DFT results

At the hybrid DFT (HSE06) level, Ba2ZnNbO6 (Fm-3m) shows a calculated spin-resolved band gap (one channel) of 5.31 eV. At the DFT (r2SCAN) level, KBaGdWO6 (F-43m) shows a convex hull distance ΔE_hull of 1 meV per atom, a cohesive energy per atom of 6.14 eV atom⁻¹, a ρ of 6.87 g cm⁻³ and a formation enthalpy with spin-orbit coupling of -2.941 eV atom⁻¹.